First-principles data

DFT (r2SCAN) predicts that Mg8Sn3Si (space group Pm-3m) has a calculated Eg^dir of 0.31 eV and a bandgap calculated with spin–orbit coupling (SOC) of 0.18 eV.